[r²SCAN with HSE06 band edges] Ba2ZnGe2O7 (space group P-421m), Li on Zn's site: donor level (+1/0) above Ev = 0.25 eV, donor level (+1/0) below Ec = 4.79 eV, acceptor level (0/-1) above Ev = 1.15 eV, acceptor level (0/-1) below Ec = 3.89 eV